DFT results

At the r2SCAN meta-GGA level, ErPtBi in F-43m shows a L* of 75, a CIE a* of 1, a color parameter b* of -4 and a chroma (C*$_{ab}$) of 4.

At the r2SCAN meta-GGA level, Sc$_4$CTe$_2$Se in P2/m, #10 shows a L* of 63, a CIE a* of -1, a color parameter b* of -2 and a chroma (C*$_{ab}$) of 2.